melt-quenched amorphous Co65Si10B25; r²SCAN (remark: a learned potential made the glass; this method failed its lab check); phonon thermal conductivity at 300 K 0.87 W/mK
amorphous Fe61B20P19; r²SCAN (remark: a learned potential made the glass; this method failed its lab check); phonon thermal conductivity at 300 K 0.77 W/mK
melt-quenched amorphous Ni60Fe13Cr5Si10B12; r²SCAN (remark: a learned potential made the glass; this method failed its lab check); phonon thermal conductivity at 300 K 0.93 W/mK
melt-quenched amorphous Fe58Nb20Cr11Sc11; r²SCAN (remark: a learned potential made the glass; this method failed its lab check); phonon thermal conductivity at 300 K 0.74 W/mK